Task: estimate the r²SCAN result for rhombohedral Ba₄Ir₃O₁₂Zn (space group R3̄m, #166).
Answer: Fermi-level density of states 0.51 per eV per atom

Task: estimate the r²SCAN result for monoclinic CaSi₂Zn₃ (space group C2/m, #12).
Answer: Fermi-level density of states 0.19 per eV per atom

Q: What does r²SCAN give for triclinic Mo₆NbV₃ (space group P1̄, #2)?
A: The Fermi-level density of states is 0.59 per eV per atom.

Task: estimate the r²SCAN result for orthorhombic Ba₃Ga₂Si₃ (space group Cmcm, #63).
Answer: Fermi-level density of states 0.27 per eV per atom

Q: What does r²SCAN give for tetragonal AgTi₂ (space group I4/mmm, #139)?
A: The Fermi-level density of states is 0.54 per eV per atom.

Q: What does r²SCAN give for orthorhombic Au₃SiV₁₂ (space group Pmmm, #47)?
A: The Fermi-level density of states is 1.03 per eV per atom.

Q: What does r2SCAN+rVV10 give for Ga3Se4 (space group P-43m)?
A: The Fermi-level density of states is 0.36 per eV per atom.

Task: estimate the r²SCAN result for tetragonal Ga₂InY₅ (space group I4/mcm, #140).
Answer: Fermi-level density of states 0.59 per eV per atom

Task: estimate the r²SCAN result for hexagonal AuMg₃Pd₂Sc₃ (space group P6̄2m, #189).
Answer: Fermi-level density of states 0.83 per eV per atom

Q: What does r²SCAN give for orthorhombic Ge₂La₃Pt (space group Pnma, #62)?
A: The Fermi-level density of states is 0.35 per eV per atom.

Task: estimate the r2SCAN+rVV10 result for trigonal CaHf₈S₁₆ (space group P3̄m1, #164).
Answer: Fermi-level density of states 0.34 per eV per atom

Q: What does r²SCAN give for trigonal Cd₂EuP₂ (space group P3̄m1, #164)?
A: The Fermi-level density of states is 0.020 per eV per atom.

Q: What does r²SCAN give for Ba2Cu3ZnGe4 (space group P-4m2)?
A: The Fermi-level density of states is 0.40 per eV per atom.

Task: estimate the r²SCAN result for hexagonal CuGaMg (space group P6̄2m, #189).
Answer: Fermi-level density of states 0.27 per eV per atom

Task: estimate the r²SCAN result for orthorhombic PdYZn (space group Cmcm, #63).
Answer: Fermi-level density of states 0.50 per eV per atom

Task: estimate the r²SCAN result for tetragonal AuMg₂Ni (space group P4/mmm, #123).
Answer: Fermi-level density of states 0.39 per eV per atom

Q: What does r²SCAN give for monoclinic AlPt₃Ti (space group C2/c, #15)?
A: The Fermi-level density of states is 0.37 per eV per atom.

Q: What does r²SCAN give for NiPt (space group P-6m2)?
A: The Fermi-level density of states is 1.10 per eV per atom.

Q: What does r²SCAN give for tetragonal Nb₆RhW (space group I4/mmm, #139)?
A: The Fermi-level density of states is 0.65 per eV per atom.

Task: estimate the r²SCAN result for LaPt9In2 (space group R-3m).
Answer: Fermi-level density of states 0.50 per eV per atom

Task: estimate the r²SCAN result for rhombohedral As₈Hf₅Sc₃ (space group R3̄m, #166).
Answer: Fermi-level density of states 0.40 per eV per atom

Task: estimate the r²SCAN result for orthorhombic Au₅Sc (space group Cmmm, #65).
Answer: Fermi-level density of states 0.35 per eV per atom

Task: estimate the r²SCAN result for trigonal AlBa₃O₉Sn₂ (space group P3̄m1, #164).
Answer: Fermi-level density of states 0.40 per eV per atom

Task: estimate the r²SCAN result for Y3NiAl2 (space group Pnma).
Answer: Fermi-level density of states 0.73 per eV per atom